Calculated properties

compound  symmetry  method  distance to the convex hull [meV per atom]  E_coh per atom [eV/atom]  Fermi-level density of states [per eV per atom]  bare linear specific-heat coefficient γ_b [mJ/(mol K²)]  mass per unit volume [g cm⁻³]  spin-orbit-corrected formation energy per atom [eV/atom]
Sc6AuAs2Se3  C2/m  r²SCAN  46  4.99  0.47  13.3  5.70  -1.592